| Crystal | Symmetry | Method | Result |
|---|---|---|---|
| NaTlIn$_{2}$Cl$_{4}$ | P2/m, #10 | DFT (r2SCAN) | unit-cell volume (Z = 1) 241.1 Å³ |
| Zr$_{2}$ZnIn | P4/mmm, #123 | DFT (PBEsol) | unit-cell volume (Z = 1) 77.84 Å³ |
| NaMg$_{3}$InTe$_{5}$ | P2$_{1}$, #4 | r2SCAN+rVV10 | unit-cell volume (40 atoms) 1401 Å³ |
| VP$_{2}$O$_{7}$ | P2$_{1}$, #4 | r2SCAN+U | unit-cell volume (20 atoms) 251.6 Å³ |
| Co$_{5}$Ir$_{7}$ | Cmmm, #65 | DFT (r2SCAN) | unit-cell volume (Z = 2) 310.6 Å³ |
| CsLa$_{7}$Al$_{4}$Si$_{4}$As$_{2}$Te$_{2}$ | R-3m, #166 | r2SCAN+rVV10 | unit-cell volume (hexagonal axes, Z = 3) 1651 Å³ |
| Ga3AlSb4 | Amm2 | DFT (r2SCAN) | unit-cell volume (16 atoms) 463.9 Å³ |
| SnGe$_{5}$Se$_{5}$Te | P3m1, #156 | DFT (r2SCAN) | unit-cell volume (Z = 1) 302.1 Å³; volume per atom 25.17 Å³ |
| NaAsF$_{6}$ | R-3, #148 | r2SCAN+rVV10 | unit-cell volume (hexagonal axes) 305.0 Å³; number of formula units Z 3 |
| Hg$_{3}$Te$_{2}$Se | C2, #5 | r2SCANh | unit-cell volume (Z = 2) 375.8 Å³ |
| rock-salt RbBr | Fm-3m | PBE+D3(BJ) | unit-cell volume 322.3 Å³; number of atoms in the cell 8 |
| GaTaO$_{4}$ | F-43m, #216 | DFT (PBEsol) | unit-cell volume (Z = 4) 600.7 Å³ |
| cryolite-type Na$_{3}$GaF$_{6}$ | - | DFT (r2SCAN) | unit-cell volume 240.8 Å³; number of formula units Z 2 |
| Rb$_{2}$KRuF$_{6}$ | Fm-3m, #225 | DFT (r2SCAN) | unit-cell volume 714.8 Å³; number of atoms in the cell 40 |
| K$_{4}$ScPu$_{3}$O$_{8}$ | R-3m, #166 | DFT (r2SCAN) | unit-cell volume (hexagonal axes) 786.2 Å³; number of atoms in the cell 48 |
| HfTi$_{2}$Ga | Pmmm, #47 | hybrid DFT (HSE06) | unit-cell volume (4 atoms) 70.65 Å³; volume per atom 17.66 Å³ |
| BaCa$_{2}$PAs | P4mm, #99 | DFT-LDA | unit-cell volume 169.0 Å³; number of formula units Z 1; volume per atom 33.80 Å³ |
| TiVO$_{4}$ | P2$_{1}$/m, #11 | hybrid DFT (HSE06) | unit-cell volume (Z = 2) 191.2 Å³ |
| PbSi$_{4}$C$_{7}$ | P-6, #174 | GFN1-xTB (tight binding) | unit-cell volume (Z = 1) 175.1 Å³ |
| Ga$_{2}$B$_{2}$AsPSb$_{2}$ | C2, #5 | DFT (r2SCAN) | unit-cell volume (Z = 2) 313.2 Å³; volume per atom 19.58 Å³ |
| Al$_{4}$Ge$_{4}$Si$_{3}$As$_{5}$ | P-4m2, #115 | DFT (r2SCAN) | unit-cell volume (Z = 1) 359.8 Å³; volume per atom 22.49 Å³ |
| ZrWGe$_{4}$ | P2, #3 | DFT (PBE) | unit-cell volume 301.3 Å³; number of formula units Z 3; volume per atom 16.74 Å³ |
| Ba$_{2}$SrOs$_{3}$Ir$_{3}$B$_{6}$ | F222, #22 | DFT (r2SCAN) | unit-cell volume (Z = 8) 1906 Å³ |
| La$_{14}$InSn | P4/mmm, #123 | DFT (r2SCAN) | unit-cell volume 560.0 Å³; number of atoms in the cell 16 |